Computed values

Calculations on Nb₅Cu in Cmmm, No. 65 with r2SCAN meta-GGA yield a 4d-projected local density of states at the Fermi level per eV per niobium atom of 1.03 and a 3d-projected local density of states at the Fermi level per eV per copper atom of 0.24.